{"formula": "Sc2NiZn16", "sg": "R3m", "xc": "derived from VASP (r²SCAN) and from the RPA on formation and cohesion (on r²SCAN's orbitals)", "discrepancy in energy of formation between the random-phase approximation and the exchange-correlation functional [eV/atom]": 0.05}